formula & space group & theory & result \\
\hline
B$_2$O$_6$SnTi & No. 148 & r²SCAN+rVV10 & cell volume V (hexagonal axes) 330.0 Å³; number of atoms in the cell 30; volume per atom 11.00 Å³ \\
BIr$_2$NiSc & No. 123 & r²SCAN & cell volume V (5 atoms) 66.05 Å³ \\